Within PET-MAD-S 1.6 (machine-learned potential), InGaAlSb<sub>3</sub> in P3m1, no. 156 is found to have a cell volume V (Z = 1) of 186.5 Å³.